Q: What does r2SCAN give for LiGeP in R3m?
A: The volume of the conventional unit cell (hexagonal axes, 9 atoms) is 170.1 Å³.

Q: What does r²SCAN+rVV10 give for Bi4Se3S3 in Pmc21?
A: The unit cell volume (20 atoms) is 532.8 Å³.

Task: estimate the r2SCAN result for CaSrICl3 in R3m.
Answer: volume of the conventional unit cell (hexagonal axes) 569.7 Å³ and number of atoms in the cell 18

Q: What does r2SCAN give for PuOs3B2 in P6/mmm?
A: The volume of the unit cell is 79.68 Å³ and the number of atoms in the cell is 6.

Q: What does HSE06 give for BiMg2O2(AsO4) in Cmcm?
A: The unit-cell volume is 526.4 Å³, the number of atoms in the cell is 40 and the volume per atom is 13.16 Å³.

Q: What does LDA give for NaCl-type lanthanum monoarsenide?
A: The volume of the unit cell is 224.3 Å³, the number of formula units Z is 4 and the volume per atom is 28.04 Å³.

Task: estimate the rMS-RPBEl result for VWCu2 in Cmmm.
Answer: conventional cell volume (8 atoms) 104.9 Å³

Task: estimate the HSE06 result for Cd2(PO4)F in Pnnm.
Answer: unit cell volume (Z = 4) 483.5 Å³

Task: estimate the r2SCAN result for Sr3Cu4P4F2 in I4/mmm.
Answer: volume of the conventional unit cell (Z = 2) 440.4 Å³

Task: estimate the PBEsol result for Y2ScInP4 in I-4m2.
Answer: cell volume V 335.1 Å³ and number of atoms in the cell 16

Q: What does PBEsol give for LaAgIn4Ga2 in P4/mmm?
A: The volume of the unit cell is 184.6 Å³ and the number of formula units Z is 1.

Task: estimate the HSE06+D3 result for Mg9Sb4As2 in C2/m.
Answer: conventional cell volume 720.0 Å³ and number of atoms in the cell 30

Q: What does r²SCAN+D3(BJ) give for AgAuN4Te2 in P-1?
A: The volume of the conventional unit cell is 209.7 Å³, the number of atoms in the cell is 8 and the volume per atom is 26.21 Å³.

Q: What does r²SCAN+rVV10 give for Ca2SnGeTe4 in Cmmm?
A: The unit cell volume is 489.3 Å³ and the number of formula units Z is 2.

Task: estimate the optB86b-vdW result for tetrahedrite Cu12Sb4S13.
Answer: volume of the unit cell 1094 Å³, number of atoms in the cell 58 and volume per atom 18.86 Å³

Task: estimate the PET-OMAD-S+D3(BJ) (machine-learned potential) result for BeCl2 (beryllium dichloride) in P-3m1.
Answer: unit-cell volume (3 atoms) 49.73 Å³ and volume per atom 16.58 Å³